First-principles data

* Cd0.875Mg0.125Se/ZnTe on ZnTe(110): HSE06+SOC conduction band step from the first layer to the second layer 1.24 eV, valence band step from the second layer to the first layer -0.866 eV, calculated energy gap of the first layer 1.62 eV, calculated energy gap of the second layer 1.99 eV
* Cu2ZrS3 (space group P21/m), sheet, 2 layers: r2SCAN+D3(BJ) (remark: doubtful: the cells may differ in a second way, such as a distortion that only some of them made, so their differences needn't come from the stated change) cleavage energy Ecl 0.4 J m-2
* MgSe2 (space group Pnnm), (010) slab, outermost layer Se, subsurface Mg, from the bulk band edges: DFT-r2SCAN surface EA 4.0 eV
* SrH2 (space group P63/mmc): r2SCAN+SOC intrinsic Seebeck coefficient at 900 K with DOS scattering 617 uV/K
* Hf2ZrIr (space group Cmcm): DFT-r2SCAN total DOS at the Fermi energy calculated with SOC 1.22 per eV per atom, cohesive energy with SOC 6.55 eV/atom
* Na7BiO6 (space group R3): DFT (LDA) calculated bandgap energy 1.3 eV
* La3YP4 (space group Cmmm): r2SCAN+rVV10 44 component of the elastic stiffness tensor in Voigt notation 39.1 GPa, 55 component of the elastic stiffness tensor in Voigt notation 76.9 GPa, 66 component of the elastic stiffness tensor in Voigt notation 39.3 GPa
* ScBC (space group Cmcm): a learned potential, on a structure that the potential relaxed and DFT didn't MLIP-relaxed volume (no DFT relaxation) 10.66 Å³ per atom, energy of formation ΔEf from a machine-learned interatomic potential at the geometry optimized with that potential rather than DFT -0.586 eV/atom, MLP-predicted formation energy with respect to competing phases for a structure relaxed by the MLP only, without DFT 103 meV/atom
* HfIr3Al2 (space group P4/mmm): DFT-r2SCAN reflectance at a wavelength of 450 nm 52 %, reflectance at a wavelength of 550 nm 47 %, reflectance at a wavelength of 633 nm 43 %, reflectance at a wavelength of 650 nm 42 %
* K2WBr4F2 (space group C2/m): r2SCAN+U+rVV10 shifted to the HSE06 gap refractive index at 589 nm nearly normal to the bc plane 1.77, n (λ = 589 nm, E at 11° to c) 1.99, refractive index n at 8° from [010] (λ = 589 nm) 2.02
* AuAlS2 (space group I-42d): evGW0 calculated bandgap energy 2.2 eV
* Pd4CuIn (space group C2/m): DFT-r2SCAN reflectance at a wavelength of 450 nm 52 %, reflectance at a wavelength of 550 nm 58 %, reflectance at a wavelength of 633 nm 61 %, reflectance at a wavelength of 650 nm 62 %